1. β-titanium: DFT-PBE cell volume (2 atoms) 34.41 Å³
2. monoclinic intermetallic Nb₂Mo₄IrAl [Pm]: DFT (r2SCAN) cell volume (Z = 1) 126.9 Å³
3. tetragonal intermetallic SrZrIn₃Sn₃ [P4mm]: DFT-PBE cell volume (8 atoms) 209.9 Å³
4. LuAl2GaO6 [R3]: DFT-PBE cell volume (hexagonal axes) 305.8 Å³, number of formula units Z 3, volume per atom 10.19 Å³
5. Sn3S2Cl2 [R-3m]: r2SCAN+rVV10 cell volume (hexagonal axes, 21 atoms) 555.2 Å³
6. rhombohedral NaGeP [R3m]: DFT (LDA) cell volume (hexagonal axes, Z = 3) 188.1 Å³
7. tetragonal molybdenum vanadium boride (MoVB₂) [I4₁md]: DFT-PBE cell volume 156.1 Å³, number of atoms in the cell 16
8. orthorhombic PtSO₄ (platinum(II) sulfate) [Cmcm]: DFT (r2SCAN) cell volume (Z = 4) 278.4 Å³